Computed values

GeSnSeTe in R-3m by PET-OMat-S (machine-learned potential) => unit-cell volume (hexagonal axes) 658.1 Å³, number of formula units Z 6
AgYAl in P63/mmc by HSE06 => cell volume 131.0 Å³, number of atoms in the cell 6
BiBaO<sub>2</sub>Br in I4mm by r2SCAN => conventional cell volume 228.6 Å³, number of formula units Z 2
ecandrewsite (TiZnO<sub>3</sub>) by PBEsol => unit cell volume (hexagonal axes) 307.9 Å³, number of atoms in the cell 30
Mg3Ir3Si8 in F-43m by r2SCAN => unit cell volume 1817 Å³, number of formula units Z 8
CaAgPtGe<sub>2</sub> (calcium silver platinum germanide) in I-4m2 by optB86b-vdW => unit cell volume (Z = 2) 195.8 Å³
ScFeCo<sub>2</sub>Sb<sub>2</sub> (scandium iron cobalt antimonide) in Pmn2<sub>1</sub> by PBEsol => unit cell volume 200.9 Å³, number of formula units Z 2, volume per atom 16.74 Å³
TaVMo8Ge3Si3 in C2 by PET-OMat-S (machine-learned potential) => conventional cell volume (Z = 2) 474.0 Å³